Formula, Space group, Functional, Remark, Result
Hf3Ru2Ni, P4/mmm, r2SCAN meta-GGA, -, unit-cell volume 99.10 Å³; number of formula units Z 1; volume per atom 16.52 Å³
rhombohedral Hg5Sn3Se8, "R-3m, no. 166", DFT (PBEsol), -, "conventional cell volume (hexagonal axes, 48 atoms) 1142 Å³"
SrLa3, Pm-3m, DFT (PBEsol), -, volume of the conventional unit cell (Z = 1) 148.7 Å³; volume per atom 37.17 Å³
tetragonal Mg4CuTl, "I422, no. 97", r²SCAN+rVV10, -, unit cell volume (12 atoms) 248.7 Å³
trigonal Mo2S2SeTe, "P3m1, no. 156", DFT-LDA, -, unit cell volume 114.8 Å³; number of formula units Z 1
cubic EuPb3, "Pm-3m, no. 221", r²SCAN+rVV10, -, volume of the unit cell 117.0 Å³; number of atoms in the cell 4; volume per atom 29.24 Å³
monoclinic YScSi2O7, "C2, no. 5", CHGNet 0.3.0 (machine-learned potential), -, volume of the unit cell 274.9 Å³; number of atoms in the cell 22
W2VSi2, P4/mbm, r2SCAN meta-GGA, -, unit cell volume 138.7 Å³; number of atoms in the cell 10
cubic perovskite rubidium trifluoromanganate, "Pm-3m, no. 221", DFT-LDA, -, unit cell volume 70.00 Å³; number of formula units Z 1
orthorhombic NiAl2S3, "Cmc21, no. 36", r2SCAN meta-GGA, -, conventional cell volume (24 atoms) 422.9 Å³; volume per atom 17.62 Å³
BaCaCd2O4, P4/mmm, MACE-MPA-0 (machine-learned potential), -, unit cell volume 132.4 Å³; number of atoms in the cell 8
monoclinic AsFCl2, "Cm, no. 8", DFT-LDA, doubtful: it relaxed to a cell whose proportions differ from the given one's by over 8%, volume of the unit cell (Z = 2) 176.2 Å³; volume per atom 22.02 Å³
orthorhombic VRe4, "Fmmm, no. 69", DFT (PBE), -, unit cell volume (Z = 4) 294.0 Å³
trigonal SrZn2Sb2, "P-3m1, no. 164", AM05, -, unit cell volume 134.0 Å³; number of atoms in the cell 5
tetragonal Y2PtAl, "P4/mmm, no. 123", MACE-MPA-0 (machine-learned potential), -, cell volume V (Z = 1) 90.68 Å³; volume per atom 22.67 Å³
tetragonal RuAl2, "I4/mmm, no. 139", HSE06 hybrid DFT, -, unit cell volume (6 atoms) 81.69 Å³
monoclinic TiGeWO6, "Cc, no. 9", r²SCANh, -, unit cell volume 429.5 Å³; number of atoms in the cell 36; volume per atom 11.93 Å³
orthorhombic Ti3MoW2Ge2Si, "Amm2, no. 38", TPSS, -, volume of the unit cell (Z = 2) 275.5 Å³; volume per atom 15.31 Å³
rhombohedral dialuminum trisulfide, "R-3c, no. 167", DFT-LDA, -, unit cell volume (hexagonal axes) 503.7 Å³; number of atoms in the cell 30
triclinic Cu2ZnGeTeS3, "P1, no. 1", r2SCAN meta-GGA, -, unit cell volume 163.4 Å³; number of formula units Z 1; volume per atom 20.43 Å³
tetragonal Sr2LaNbO6, "P4/mmm, no. 123", SevenNet-0 (machine-learned potential), -, volume of the unit cell 163.8 Å³; number of formula units Z 1
In6AsP2Sb3, P31m, optB88-vdW, -, unit cell volume 387.1 Å³; number of formula units Z 1
Sn2Pb3CGe4, R3m, PET-MAD-S 1.6 (machine-learned potential), -, "unit cell volume (hexagonal axes, 30 atoms) 845.7 Å³; volume per atom 28.19 Å³"
cubic RuRhGaGe, "F-43m, no. 216", MACE-MPA-0 (machine-learned potential), -, cell volume 222.9 Å³; number of atoms in the cell 16